Calculated properties

Task: estimate the PET-MAD-S 1.6 (machine-learned potential) result for hexagonal Mo₃NbN₄ (P6̄m2).
Answer: unit cell volume (8 atoms) 81.89 Å³

Task: estimate the MACE-MPA-0 (machine-learned potential) result for wurtzite BeO.
Answer: unit cell volume (Z = 2) 28.28 Å³

Task: estimate the DFT-PBEsol result for orthorhombic Mo₂ZrCN₂ (Imm2).
Answer: unit cell volume (Z = 2) 129.9 Å³

Task: estimate the r2SCAN+D3(BJ) result for MAX-phase AlTi₂N.
Answer: unit cell volume (8 atoms) 102.8 Å³

Q: What does PET-MAD-S 1.6 (machine-learned potential) give for monoclinic AlMg₂NaSeS₃ (Cm)?
A: The unit cell volume is 378.0 Å³ and the number of atoms in the cell is 16.

Task: estimate the hybrid DFT (HSE06) result for tetragonal PbFe₇ (I4/mmm) (remark: doubtful: it relaxed to a cell whose proportions differ from the given one's by over 8%).
Answer: unit cell volume 223.5 Å³, number of atoms in the cell 16 and volume per atom 13.97 Å³

Q: What does DFT-PBEsol give for orthorhombic ZnRuLaSr₃O₈ (Amm2)?
A: The unit cell volume (Z = 2) is 381.0 Å³ and the volume per atom is 13.61 Å³.

Q: What does DFT (r2SCAN) give for rhombohedral AlLuO₃ (R3̄c)?
A: The unit cell volume (hexagonal axes, Z = 6) is 296.1 Å³ and the volume per atom is 9.869 Å³.